Computed values

| Formula | Space group | Case | Functional | Remark | Result | expt. |
|---|---|---|---|---|---|---|
| LiTa3S6 | P6322 | - | r2SCAN | - | bulk modulus 53 GPa | - |
| antimony sulfide (Sb₂S₃) | #2 | - | r2SCAN+D3(BJ) | - | hole mass (harmonic mean over directions) 1.700 m_e | - |
| BeS₅Zn₄ (100) | #119 | 3.7 Å thin film | PBEsol | - | surface electron affinity 3.08 eV | - |
| Al2(CN2)3 | R-3c | Co on Al's site | r2SCAN with HSE06 band edges | - | emission width at 300 K (electron capture at charge +1) 0.57 eV | - |
| Pd(001) on a rock salt-type MgO(110) substrate | - | - | r2SCAN+rVV10 | this method failed a lab check: a work of adhesion's change between two substrates | work of separation 1.89 J/m²; work of adhesion (at most twice the metal's surface energy) 1.89 J/m²; contact angle 96 degrees | Pd on MgO: work of adhesion = 1.34 J/m² ((100) face, solid metal particles, ultrahigh vacuum, GISAXS particle shape) |
| Cl₃NbSe | #13 | - | r2SCAN and r2SCAN+rVV10 | - | static dielectric constant 6.7 | - |
| CoCuNi | #156 | - | rMS-RPBEl | - | theoretical band gap 0.00 eV | - |
| Ga₂La₅Pt | #55 | - | r2SCAN | - | nearest neighbours (La–Pt) 2.91 Å; nearest neighbours (La–Ga) 3.24 Å | - |
| P4/nmm SnO(001) on Fm-3m BaSe(100) | - | - | r2SCAN+rVV10 | - | work of separation 0.294 J/m²; shortest distance across 3.71 Å; interface dipole 0.290 eV | - |
| Al₃As₂CuSe₂ | #115 | hole self-trapping | r2SCAN | no self-trapped carrier was found | trapping energy 0.00 eV | - |
| NaS₇SiSm₃ | #173 | - | r2SCAN | - | elastic constant (C11) 119 GPa; elastic constant (C12) 38.6 GPa; elastic constant (C13) 54.9 GPa; elastic constant (C33) 108 GPa; elastic constant (C44) 43.9 GPa | - |
| O₂ScSeY | #11 | Zr replacing Y, at the defect's most favorable μ limit | r2SCAN with HSE06 band edges | further charges may be stable | formation energy with Fermi level at valence band top (charge +1) -1.86 eV; formation energy with Fermi level at valence band top (charge 0) 0.71 eV; formation energy with Fermi level at valence band top (charge -1) 4.19 eV | - |
| ordered Mg₂IrGe₀.₅Si₀.₅ | #187 | - | PBEsol+SOC | - | superconducting temperature at other mu star (0.10) 0.00 K; superconducting temperature at other mu star (0.16) 0.00 K | - |
| FeNa₄O₆Zn | #5 | - | r2SCAN+U | - | electrons per atom (filled shells, Zn 3d) 9.8; band centre from the valence band top (filled shells, Zn 3d) -5.15 eV; electrons per atom (filled shells, Fe 3d) 5.6; band centre from the valence band top (filled shells, Fe 3d) -5.28 eV; electrons per atom (filled shells, O 2p) 5.1; band centre from the valence band top (filled shells, O 2p) -2.05 eV | - |
| O₉PbUV₂ | #14 | - | r2SCAN | - | volume 15.2 Å³ per atom | - |
| GaLaOSSe | #11 | - | PBEsol+D3(BJ) | doubtful: it includes the strain energy of another functional's geometry | formation energy -1.95 eV per atom | - |
| La₆S₅Sb | #12 | - | r2SCAN+rVV10 | - | states at Fermi level with spin-orbit coupling 0.49 per eV per atom | - |
| CuMgO₂ | #67 | - | r2SCAN | - | isochoric specific heat at 298 K 0.658 J/(g K) | - |
| K2BeO2 | I4/mmm | - | MACE-MPA-0 (machine-learned potential) | - | lowest optical phonon at the zone centre (negative if imaginary) 74.17 cm⁻¹ | - |
| CaSSeY | #160 | - | HSE06 | - | volume 23.1 Å³ per atom | - |
| GaIr₂LaTi | #119 | - | r2SCAN | - | absorption of a small sphere in water (400 to 700 nm) 12 μm²/μm³; absorption of a small sphere in water (700 to 1350 nm) 6.2 μm²/μm³ | - |
| strontium zinc oxysulfide (SrZnOS) | #36 | - | HSE06 | - | electronic permittivity 4.05; refractive index 2.01; birefringence 0.144; reflectance below the gap 0.113; electronic polarisability 9.38 Å³ per formula unit | - |
| BaMg₂Sb₂(0001)/Sc₂S₃(001) | - | - | r2SCAN+rVV10 | - | work of separation 0.70 J/m²; shortest distance across 2.47 Å; interface dipole -0.30 eV | - |
| zincblende Ge₀.₅Si₀.₅ (211) | #216 | - | r2SCAN+rVV10 | - | surface energy 1.54 J/m² | - |